Formula & Space group & Theory & Remark & Result \\
\hline
palladium diselenide (PdSe$_{2}$) & No. 61 & optB88-vdW & doubtful: the cell's symmetry or starting geometry may have kept it from a lower structure & cell volume 252.4 Å³; number of formula units Z 4 \\
YNi2Si2 & I4/mmm & DFT (LDA) & - & unit-cell volume 142.0 Å³; number of atoms in the cell 10 \\
SrCoF4 & Cmcm & DFT-PBEsol & - & volume of the conventional unit cell 334.4 Å³; number of atoms in the cell 24; volume per atom 13.93 Å³ \\
hexagonal zinc telluride & No. 186 & DFT-PBE & - & volume of the unit cell (Z = 2) 117.5 Å³; volume per atom 29.36 Å³ \\
KNaSiF6 & P312 & r2SCAN+rVV10 & - & unit-cell volume 132.1 Å³; number of atoms in the cell 9 \\
Li$_{2}$SrGa$_{2}$ intermetallic & No. 139 & DFT-PBE & - & unit cell volume (Z = 2) 224.1 Å³ \\
Na2V3O6 & Cm & DFT-r2SCAN & - & unit cell volume 246.8 Å³; number of atoms in the cell 22; volume per atom 11.22 Å³ \\
Mg$_{6}$Pt$_{5}$Ag intermetallic & No. 10 & DFT-PBEsol & - & unit cell volume (Z = 1) 187.8 Å³; volume per atom 15.65 Å³ \\
Zr2RuPt5 & Pbam & DFT-r2SCAN & - & unit-cell volume (16 atoms) 256.3 Å³ \\
In$_{3}$GaAl$_{4}$P$_{6}$As$_{2}$ & No. 8 & DFT-PBE & - & unit cell volume 751.2 Å³; number of atoms in the cell 32; volume per atom 23.47 Å³ \\
HfSi$_{3}$O$_{8}$ & No. 42 & DFT-PBEsol & - & unit cell volume (Z = 4) 981.0 Å³ \\
kesterite-type CZTS & - & optB88-vdW & - & unit cell volume 326.7 Å³; number of formula units Z 2; volume per atom 20.42 Å³ \\
MgCdSe$_{2}$ (magnesium cadmium selenide) & No. 1 & SCAN+rVV10 & - & cell volume 210.8 Å³; number of atoms in the cell 8 \\
Zn$_{2}$HgS$_{3}$ (zinc mercury sulfide) & No. 1 & PET-OMat-S (machine-learned potential) & - & conventional cell volume 243.5 Å³; number of formula units Z 2 \\
RhNi$_{3}$Se$_{8}$ (rhodium nickel selenide) & No. 164 & r2SCAN+D3(BJ) & - & volume of the conventional unit cell (Z = 1) 220.1 Å³ \\
GdNiRhSi$_{2}$ (gadolinium nickel rhodium silicide) & No. 119 & r2SCAN+rVV10 & - & cell volume V (10 atoms) 156.7 Å³; volume per atom 15.67 Å³ \\
Hg$_{2}$Zn$_{5}$S$_{6}$Te & No. 160 & SevenNet-l3i5 (machine-learned potential) & - & unit cell volume (hexagonal axes, Z = 3) 983.0 Å³; volume per atom 23.40 Å³ \\
Si$_{3}$CGe$_{2}$ & No. 156 & PET-OMat-S (machine-learned potential) & - & unit-cell volume 106.4 Å³; number of atoms in the cell 6 \\
TiNbB4 & Immm & SevenNet-0 (machine-learned potential) & - & unit cell volume (Z = 2) 108.3 Å³; volume per atom 9.028 Å³ \\
TaNbP$_{2}$ (tantalum niobium phosphide) & No. 25 & DFT-PBEsol & - & unit-cell volume 124.0 Å³; number of formula units Z 2 \\
PdNiGe (palladium nickel germanide) & No. 31 & DFT-PBEsol & - & cell volume V (Z = 4) 158.8 Å³; volume per atom 13.23 Å³ \\
Rh$_{5}$Co intermetallic & No. 164 & rVV10 & - & unit cell volume (Z = 1) 83.97 Å³ \\
Ta$_{2}$Nb$_{3}$N$_{5}$ (tantalum niobium nitride) & No. 166 & DFT-r2SCAN & - & unit cell volume (hexagonal axes, 30 atoms) 322.0 Å³ \\
Zr2CO & Pmma & DFT-r2SCAN & - & cell volume V (8 atoms) 100.5 Å³ \\
Lu$_{6}$MnSn$_{2}$ intermetallic & No. 189 & DFT-r2SCAN & - & unit-cell volume 234.3 Å³; number of atoms in the cell 9 \\
Cs$_{3}$VF$_{8}$ (cesium vanadium fluoride) & No. 8 & r2SCAN+U & - & unit cell volume 481.7 Å³; number of formula units Z 2 \\
ReFe$_{3}$ intermetallic & No. 194 & DFT-PBEsol & - & cell volume (Z = 2) 87.72 Å³; volume per atom 10.97 Å³ \\
Mn$_{3}$Co$_{4}$Pb intermetallic & No. 139 & PET-OMat-S (machine-learned potential) & - & unit-cell volume 203.8 Å³; number of atoms in the cell 16 \\
CdSnSTe & No. 8 & DFT-r2SCAN & - & volume of the unit cell 885.7 Å³; number of atoms in the cell 32; volume per atom 27.68 Å³ \\
Sc3HfZr2Ir6 & C2/m & HISS & - & cell volume V (Z = 2) 407.1 Å³; volume per atom 16.96 Å³ \\
Cd4Mg2STe5 & P3m1 & r2SCAN+D3(BJ)-ATM & - & unit cell volume 389.0 Å³; number of formula units Z 1 \\
Hf$_{6}$Co$_{4}$Si$_{3}$Ge$_{3}$ & No. 38 & DFT-HSE06 & - & unit cell volume 492.0 Å³; number of formula units Z 2; volume per atom 15.37 Å³ \\